First-principles data

Experiment gives PbF2 (PbCl2 type, Pnma) a cohesive energy of 244.2 kcal/mol. Experiment gives PbF2 (phase not stated) a density of 8.24 g/cm³ (293 K, one of two values). GGA-PBE predicts that tetragonal PbF₂ (No. 139) has a density ρ of 8.85 g/cm^3, a formation energy with respect to competing phases of 249 meV per atom and a cohesive energy Ec of 3.88 eV atom⁻¹.
r2SCAN+U gives orthorhombic NiMnCrO₄ (No. 74) a density ρ of 5.24 g/cm^3 and a D(EF) of 0.067 per eV per atom.
r²SCAN gives tetragonal ZrBe₂Si₂ (No. 123) (spin-restricted) a density ρ of 4.06 g/cm^3, a cohesive energy Ec of 4.70 eV atom⁻¹ and a D(EF) of 0.28 per eV per atom.
Measurements on Ni3Bi2S2 (parkerite, Pmc21) find a density of 8.4 g/cm³. r²SCAN predicts that orthorhombic Ni₃Bi₂S₂ (No. 63) (spin-restricted) has a density ρ of 8.53 g/cm^3, a cohesive energy Ec of 3.79 eV atom⁻¹ and a D(EF) of 0.33 per eV per atom.